Calculated properties

[r²SCAN with HSE06 band edges] HgZnS2 (Pmn21), interstitial H, in the growth that favours it most: defect formation energy with EF halfway between the VBM and CBM = 0.97 eV
[r²SCAN+U] (11-22)-oriented AlFeO6Sc2 surface (P31m): surface energy σ = 1.60 J/m²
[r2SCAN meta-GGA] Mo2N6W (Cmcm): magnetization M = 0.00 μ_B/atom
[r2SCAN meta-GGA] CuInZr (P63mc): elastic stiffness C11 = 200 GPa, elastic stiffness C12 = 86.1 GPa, elastic stiffness C13 = 65.3 GPa, elastic stiffness C33 = 153 GPa, elastic stiffness C44 = 80.0 GPa
[r²SCAN+rVV10] Sr3Ir (Cmcm): interlayer sliding barrier = 12.39 meV/Å^2, sliding barrier ΔE_slide (larger value if there are two inequivalent gaps) = 12.39 meV/Å^2
[r2SCAN meta-GGA] Sr3Ir2Ge4 (C2/m): reflectivity (450 nm) = 42 %, reflectivity (550 nm) = 42 %, reflectivity (633 nm) = 40 %, reflectivity (650 nm) = 41 %
[r2SCAN meta-GGA] Tb3ONSe2 (C2/m): hole effective mass at 16 degrees from the crystallographic a direction = 0.86 m_e, b-axis hole effective mass = 0.93 m_e, effective hole mass along a direction tilted 16° from the normal to the a–b plane = 3.1 m_e
[r²SCAN+rVV10] BiSe2 (C2/m): shear modulus of elasticity = 11.0 GPa, Young's modulus of elasticity = 30.7 GPa, Poisson's ratio (μ) = 0.39, crystal density = 7.10 g/cc, K = 47.0 GPa, universal anisotropy factor AU = 4.8
[PBEsol+D3(BJ)] Cl5Sb (P63/mmc), at 1.5 GPa (remark: doubtful): direction-averaged hole mass mh (harmonic mean) = 3.500 m_e
[r2SCAN meta-GGA] τ-B6Co21Mo2: formation energy from the elements = -0.13 eV per atom
[r2SCAN meta-GGA] BaCu2Sn2 (C2/m): λ at the reflectance dip = 690 nm, reflectivity at the dip = 45 %
[r²SCAN with HSE06 band edges] BBaO4Sb (Pnma), La dopant on a Ba site (La_Ba): (1+/1−) transition level above the valence band = 3.63 eV, (1+/1−) transition level below the conduction band = 1.20 eV
[r²SCAN+U+rVV10] B3Fe9H8NO40Si12 (P1): E_compound − E_competing phases = 45 meV/atom
[r2SCAN meta-GGA] ZrCu2Al2 (I4/mmm): absorptive part ε2 of the interband dielectric function averaged from 800 to 2500 nm = 28
[HSEsol] ZrPtO4 (I41md): effective mass of electrons = 1.03 m_e
[r²SCAN+rVV10 shifted to the HSE06 gap] BiSb2Te6Tl3 (C2/m): principal index of refraction at λ = 589 nm with vibration direction 29° from c = 6.57, refractive index at 589 nm in a direction 47° from the a axis = 6.81, refractive index nb at 589 nm = 6.78
[r2SCAN meta-GGA] Y6Si2AsSe3 (C2/m): reflectivity (450 nm) = 32 %, reflectivity (550 nm) = 33 %, reflectivity (633 nm) = 35 %, reflectivity (650 nm) = 35 %
[r2SCAN meta-GGA] BrGdO4W (P-1), at 300 K: ω at 50% κph accumulation (100 nm grains) = 49 cm⁻¹, ω at 90% κph accumulation (100 nm grains) = 294 cm⁻¹
[r²SCAN with HSE06 band edges] K3P6N11 (P4132), N vacancy, site 12d at 0.12 0.2 0.45, in equilibrium with the phases into which the crystal would decompose (remark: further charges may be stable): defect formation energy at the valence band maximum (q = +1) = -0.40 eV, defect formation energy at the valence band maximum (q = 0) = 2.63 eV, defect formation energy at the valence band maximum (q = -1) = 6.12 eV, defect formation energy at the valence band maximum (q = -2) = 10.49 eV, defect formation energy at the valence band maximum (q = -3) = 14.94 eV
[r²SCAN+rVV10] Bi2Pb4Te7 (R-3m): formation energy from the elements = -0.40 eV per atom
[r2SCAN meta-GGA] DyRuSi (Pnma): reflectivity (450 nm) = 45 %, reflectivity (550 nm) = 45 %, reflectivity (633 nm) = 50 %, reflectivity (650 nm) = 50 %
[rev-vdW-DF2] Fe3Mn (P2/m): formation energy from the elements = 0.05 eV per atom
[r²SCAN+rVV10] Li4PmTm3Te8 (R-3m) (remark: 4f levels left out): calculated band gap with SOC = 0.95 eV
[r²SCAN+rVV10] P63mc MoN(10-10) on I41/amd BaCu2O2(001): smallest cross-interface atomic separation = 2.71 Å